With r2SCAN, we obtain for intermetallic LaPtAuGa<sub>2</sub> in P4/nmm a ΔE<sub>hull</sub> of 0.0 meV/atom, a cohesive energy of 4.68 eV per atom, a DOS at the Fermi level of 0.53 per eV per atom, a bare Sommerfeld coefficient of 6.20 mJ/(mol K²), a crystal density of 11.01 g/cm³ and a DFT+SOC formation energy of -0.939 eV per atom.

Calculations on intermetallic Cu<sub>4</sub>Au<sub>3</sub>Ga<sub>2</sub> in C2/m with r2SCAN yield a ΔE<sub>hull</sub> of 39 meV/atom, a cohesive energy of 3.58 eV per atom, a DOS at the Fermi level of 0.26 per eV per atom, a bare Sommerfeld coefficient of 5.58 mJ/(mol K²), a crystal density of 12.56 g/cm³ and a DFT+SOC formation energy of -0.088 eV per atom.

Calculations on lanthanum rhodium gallium germanide (La<sub>2</sub>Rh<sub>4</sub>Ga<sub>3</sub>Ge) in P-4m2 with r2SCAN yield a ΔE<sub>hull</sub> of 37 meV/atom, a cohesive energy of 5.09 eV per atom, a DOS at the Fermi level of 0.54 per eV per atom, a bare Sommerfeld coefficient of 12.8 mJ/(mol K²) and a crystal density of 8.58 g/cm³.

Calculations on AsIr<sub>2</sub>La<sub>6</sub>Se<sub>3</sub> in C2/m with r²SCAN+rVV10 yield a ΔE<sub>hull</sub> of 19 meV/atom, a cohesive energy of 6.01 eV per atom, a DOS at the Fermi level of 0.40 per eV per atom, a bare Sommerfeld coefficient of 11.4 mJ/(mol K²), a crystal density of 7.53 g/cm³ and a DFT+SOC formation energy of -1.680 eV per atom.

Calculations on strontium rhodium arsenide (Sr<sub>2</sub>RhAs) in P2<sub>1</sub>/m with r²SCAN+rVV10 yield a ΔE<sub>hull</sub> of 132 meV/atom, a cohesive energy of 4.01 eV per atom, a DOS at the Fermi level of 0.10 per eV per atom, a bare Sommerfeld coefficient of 1.00 mJ/(mol K²) and a crystal density of 5.45 g/cm³.

Calculations on intermetallic MgPd<sub>3</sub>Al<sub>6</sub> in P2<sub>1</sub>/m with r2SCAN yield a ΔE<sub>hull</sub> of 79 meV/atom, a cohesive energy of 4.10 eV per atom, a DOS at the Fermi level of 0.27 per eV per atom, a bare Sommerfeld coefficient of 6.4 mJ/(mol K²) and a crystal density of 5.08 g/cm³.

With r2SCAN, we obtain for cerium nickel tin hydride (CeNiSnH) in Pnma a ΔE<sub>hull</sub> of 2 meV/atom, a cohesive energy of 4.17 eV per atom, a DOS at the Fermi level of 0.53 per eV per atom, a bare Sommerfeld coefficient of 5.00 mJ/(mol K²), a crystal density of 7.86 g/cm³ and a DFT+SOC formation energy of -0.617 eV per atom.

With r²SCAN+rVV10, we obtain for CsTl2IrBr8 in P2/m a ΔE<sub>hull</sub> of 62 meV/atom, a cohesive energy of 2.88 eV per atom, a DOS at the Fermi level of 0.41 per eV per atom, a bare Sommerfeld coefficient of 11.8 mJ/(mol K²), a crystal density of 6.09 g/cm³ and a DFT+SOC formation energy of -0.782 eV per atom.